Simulation summary

We ran HISS on SnGe4O9 (C2, no. 5) and found that its volume of the unit cell is 355.2 Å³, its number of atoms in the cell is 28 and its volume per atom is 12.69 Å³. When CaMg3La2Pt4 (C222, no. 21) is calculated with MACE-MPA-0 (machine-learned potential), the unit cell volume is 450.3 Å³ and the number of formula units Z is 2. We ran DFT (PBEsol) on YSc2N3 (Cmcm, no. 63) and found that its volume of the unit cell is 344.3 Å³ and its number of atoms in the cell is 24. We ran r2SCAN meta-GGA on LaMnSe3 (Pnma, no. 62) and found that its volume of the unit cell is 464.6 Å³ and its number of formula units Z is 4. When CaAuIn (Pnma, no. 62) is calculated with DFT (PBE), the conventional cell volume (Z = 4) is 295.0 Å³. When Ti3Te (Pm-3n, no. 223) is calculated with OFR2, the unit cell volume (Z = 2) is 137.0 Å³ and the volume per atom is 17.12 Å³. We ran DFT (PBEsol) on Y2Pt4InGa (P-3m1, no. 164) and found that its unit-cell volume is 152.2 Å³ and its number of formula units Z is 1. When Au3Cu (Pm-3m) is calculated with SOGGA, the cell volume is 61.78 Å³ and the number of formula units Z is 1. When Sn13C (I-4m2, no. 119) is calculated with DFT (PBEsol), the unit cell volume is 886.2 Å³ and the number of formula units Z is 2. We ran MACE-MPA-0 (machine-learned potential) on Zr2VFe3 (R-3m, no. 166) and found that its cell volume (hexagonal axes) is 270.2 Å³, its number of formula units Z is 3 and its volume per atom is 15.01 Å³. We ran r2SCAN meta-GGA on Al3PAsSb (Cm, no. 8) and found that its cell volume (24 atoms) is 578.9 Å³. When RbSrCrF6 (Imma, no. 74) is calculated with r2SCAN+U, the cell volume V is 594.0 Å³, the number of formula units Z is 4 and the volume per atom is 16.50 Å³.